First-principles data

rhombohedral BTe (R-3m, No. 166), calculated at 300 K; r²SCAN+rVV10; frequency below which phonons contribute 50% of κL in 100 nm grains: 104 cm-1; frequency below which phonons contribute 90% of κL in 100 nm grains: 153 cm-1